DFT results

Crystal & Space group & System & Theory & Remark & Near-Fermi-level density of states (DOS, window half-width ≈ 0.2 eV) [states/eV per atom] \\
\hline
BiInHg$_{2}$Sr & No. 12 & +2% biaxial strain in the (010) plane, other dimensions held & LAK & doubtful & 0.196 \\
Pd$_{4}$Pt$_{3}$Hf & No. 71 & - & r2SCAN+D3(BJ) & - & 0.788 \\